{"formula": "Mg5La3Ca", "sg": "P-3m1", "xc": "r2SCAN", "unit cell volume [Å³]": 1094, "number of atoms in the cell": 36}